Task: estimate the r²SCAN result for tetragonal lithium calcium silicate (I-42m).
Answer: mean Bader basin volume (Li) 2.9 Å³, mean Bader basin volume (Ca) 11.8 Å³, mean Bader basin volume (Si) 2.8 Å³ and mean Bader basin volume (O) 15.3 Å³

Q: What does r²SCAN give for hexagonal C2 Ga1 Mo4 Zn1 (P-6m2)?
A: The quadrupole coupling size (Ga) is 50.7 MHz, the highest NQR line (Ga) is 25.4 MHz and the field gradient Vzz (C) is 0.02 ×10²¹ V/m².

Q: What does r²SCAN give for rhombohedral Be17 Nb2 (R-3m)?
A: The reflectance (450 nm) is 45 %, the reflectance (550 nm) is 48 %, the reflectance (633 nm) is 51 % and the reflectance (650 nm) is 51 %.

Task: estimate the r²SCAN result for HfZr5P6 (C2/m).
Answer: unscreened plasma energy of free electrons 6.09 eV, least unscreened plasma energy over polarisations 5.91 eV, lowest plasmon 18.99 eV, plasmonic quality −ε1/ε2 at 633 nm 0.10, sunlight absorbed by an opaque piece 39 % and daylight through a 10 nm film 44 %

Task: estimate the r2SCAN+rVV10 with HSE06 band edges result for the orthorhombic FeP2(101)/cubic Na2S(111) interface.
Answer: valence offset (film less substrate) 1.06 eV and conduction offset (film less substrate) -0.913 eV

Q: What does r2SCAN+U give for CaMn2O4 (Pbcm)?
A: The strength of the strongest infrared line is 1242 km/mol per formula unit, the strength per volume of all the infrared lines is 74.85 km/mol per Å³, the share of the strongest infrared line in the strength of all is 22 % and the highest vibration at Γ, without the longitudinal shift is 717 cm⁻¹.

Q: What does r2SCAN+SOC give for tetragonal LaBiOS2 (remark: The undoped crystal's own electrons and holes change the coefficient by 10 μV/K or more up to 10¹⁸ per cm³ at 600 K and up to 10¹⁹ at 900 K, and the second set's often at heavier doping and lower temperature too. Those values, of which some even have their sign reversed, hang on the gap, and on giving electrons and holes the same relaxation time. r2SCAN usually makes a gap too narrow. HSE06 gives these bands a gap of 0.68 eV)?
A: The undoped conductivity over relaxation time (300 K) is 0.00065 ×10¹⁸ per Ω m s, the undoped conductivity over relaxation time (600 K) is 0.15 ×10¹⁸ per Ω m s and the undoped conductivity over relaxation time (900 K) is 1.1 ×10¹⁸ per Ω m s.

Task: estimate the r2SCAN+rVV10 with HSE06 band edges result for a Ga antisite on the Ag site in chalcopyrite AGSe (in the growth regime where the defect forms most readily) (remark: further charges may be stable).
Answer: formation energy with Fermi level in mid gap 1.07 eV

Q: What does r²SCAN give for tetragonal Au1 In1 Se2 (I-42m)?
A: The powder d is 20.5 pm/V, the largest d with pump and harmonic polarised alike is 28.1 pm/V and the Miller ratio is 0.099 pm/V.

Q: What does r²SCAN give for tetragonal Cu1 La1 Rh1 Sn2 (P4/nmm)?
A: The formation energy is -0.7 eV per atom.

Q: What does r2SCAN+U shifted to the HSE06 gap give for triclinic Ca1 O6 Sc2 V1 (P1)?
A: The refractive index at long wavelengths is 2.04, the electronic permittivity is 4.17, the refractive index at 589 nm is 2.09, the birefringence at long wavelengths is 0.105, the birefringence at 589 nm is 0.114 and the Abbe number is 26.

Q: What does r²SCAN give for monoclinic Ga1 Na5 Pb2 (P21/m)?
A: The volume is 31 Å³ per atom.

Q: What does r2SCAN+rVV10 give for the cubic PbTiO3(100)/cubic MgAl2O4(100) interface?
A: The shortest distance across is 1.84 Å.

In experiments on CsCl (Pm-3m), the bulk modulus is 17.1 GPa (isothermal, static compression).
Task: estimate the LAK result for B2 cesium chloride.
Answer: bulk modulus 23 GPa

Task: estimate the r²SCAN result for Ir-193 Moessbauer spectrometry of triclinic Ir1 P2 Si3 (P1).
Answer: mean isomer shift against Ir metal 0.09 mm/s

Task: estimate the vdW-DF-cx result for FeNiCl6 (P-31m).
Answer: volume 21 Å³ per atom

Q: What does HSE give for rhombohedral Al2 As2 Ca1 (R-3m)?
A: The electronic permittivity is 9.45, the refractive index is 3.07, the birefringence is 0.042, the reflectance below the gap is 0.259 and the electronic polarisability is 20.5 Å³ per formula unit.

Task: estimate the r2SCAN shifted to the HSE06 gap result for monoclinic Np1 O6 Rb2 Y2 (C2/m).
Answer: refractive index at 589 nm (perpendicular to the ab plane) 1.71, refractive index at 589 nm (at 4° from a) 1.82 and refractive index at 589 nm (at 3° from b) 1.82

Task: estimate the r2SCAN shifted to the HSE06 gap result for rhombohedral H6 Ir1 Nd1 (R-3m).
Answer: refractive index at long wavelengths 2.48, electronic permittivity 6.13, refractive index at 589 nm 2.60, birefringence at long wavelengths 0.037, birefringence at 589 nm 0.048 and Abbe number 16

Task: estimate the r2SCAN+rVV10 result for monoclinic Ba2 Bi1 In1 O1 (P21/m).
Answer: energy above hull 51 meV/atom, cohesive energy 4.08 eV/atom, density 6.22 g/cm³ and formation energy with spin-orbit coupling -1.571 eV/atom

Task: estimate the r2SCAN+U result for BaMn(PO4)ClF (P21/c).
Answer: elastic constant (C44) 65.4 GPa, elastic constant (C55) 38.7 GPa, elastic constant (C66) 32.9 GPa, elastic constant (C15) 1.2 GPa, elastic constant (C25) -13.8 GPa and elastic constant (C35) -22.2 GPa

Q: What does r²SCAN give for the As–vacancy pair (As_C–V_C) in cubic diamond (carbon)?
A: The transition level above valence band (+1/0) is 0.23 eV and the transition level above valence band (0/-1) is 1.00 eV.

Task: estimate the r²SCAN result for triclinic Au1 Pd3 Ti1 (P-1).
Answer: nearest neighbours (Ti–Pd) 2.55 Å, nearest neighbours (Pd–Au) 2.72 Å and nearest neighbours (Pd–Pd) 2.73 Å

Task: estimate the r2SCAN shifted to the HSE06 gap result for trigonal O6 Po1 Pt1 Ra1 (P312).
Answer: refractive index at 589 nm (across c) 2.64 and refractive index at 589 nm (along c) 2.12